Computed values

trigonal AlBN2 (space group P3m1) was studied in MACE-MPA-0 (machine-learned potential), where its volume of the unit cell (8 atoms) equals 66.03 Å³.

cubic PtRh3 (space group Pm-3m) was studied in DFT-PBEsol, where its volume of the conventional unit cell (4 atoms) equals 55.47 Å³.

α-LiFeO2-type LiInO2 was studied in DFT-PBE, where its volume of the unit cell equals 180.9 Å³, its number of atoms in the cell equals 16 and its volume per atom equals 11.30 Å³.

hexagonal FeSn8 (space group P-62m) was studied in AM05, where its conventional cell volume (9 atoms) equals 218.0 Å³.

Within DFT-PBEsol, trigonal Pt2ZnPb2 (space group P-3m1) is found to have a volume of the unit cell of 106.9 Å³ and a number of atoms in the cell of 5.

Within r2SCAN+rVV10, CrSn2TaO6 (space group R3) is found to have a cell volume V (hexagonal axes) of 465.0 Å³ and a number of atoms in the cell of 30.

tetragonal ZrRhAl5 (space group P4/mmm) was studied in DFT-HSE06, where its volume of the unit cell (7 atoms) equals 117.4 Å³ and its volume per atom equals 16.77 Å³.

Within r2SCAN+U, trigonal ZnNiFeScO5 (space group P3m1) is found to have a volume of the conventional unit cell of 99.45 Å³, a number of formula units Z of 1 and a volume per atom of 11.05 Å³.

monoclinic TaNbW2 (space group P2/m) was studied in DFT-PBEsol, where its cell volume equals 65.85 Å³ and its number of atoms in the cell equals 4.

Within DFT-r2SCAN, orthorhombic CuSi4P3 (space group Pmm2) is found to have a unit cell volume of 147.4 Å³, a number of formula units Z of 1 and a volume per atom of 18.43 Å³.

monoclinic Sr2MnFeO6 (space group C2/m) was studied in DFT-r2SCAN, where its volume of the unit cell (40 atoms) equals 472.4 Å³ and its volume per atom equals 11.81 Å³.

CaMoO3 (space group Pnma) was studied in vdW-DF3-opt2, where its conventional cell volume equals 234.2 Å³, its number of formula units Z equals 4 and its volume per atom equals 11.71 Å³.